First-principles data

SevenNet-l3i5+D3(BJ) (machine-learned potential) gives C₄H₃OsO₄P (#9) (remark: doubtful: it relaxed to a cell whose proportions differ from the given one's by over 8%) a unit cell volume (Z = 4) of 763.9 Å³ and a volume per atom of 14.69 Å³.